| crystal | symmetry | theory | cell volume V (16 atoms) [Å³] |
|---|---|---|---|
| K2ZnGeO4 | I-4 | DFT-r2SCAN | 242.1 |